Simulation summary

monoclinic Rb$_{2}$Li$_{2}$Cd$_{2}$Se$_{3}$S [C2, #5] by r2SCAN => formation energy -1.2 eV per atom
cubic ZrBe$_{13}$ [Fm-3c, #226] by r2SCAN => formation energy -0.2 eV per atom
CuAlP2Se6 [R3] by r2SCAN+rVV10 => formation energy -0.4 eV per atom
cubic RhPt$_{3}$ [Pm-3m, #221] by r2SCAN => formation energy 0.0 eV per atom
Zr2IrCo3 [R-3m] by vdW-DF-C09 (remark: doubtful: it includes the strain energy of another functional's geometry) => formation energy -0.5 eV per atom
tetragonal CuGa$_{4}$Al [I4/mcm, #140] by PET-OMAD-S (machine-learned potential) => formation energy 0.0 eV per atom
Ba2Ag3SnBi4 [P-4m2] by r2SCAN+rVV10 => formation energy -0.4 eV per atom
Cs2HfF6 [P-3m1] by r2SCAN-L => formation energy -3.6 eV per atom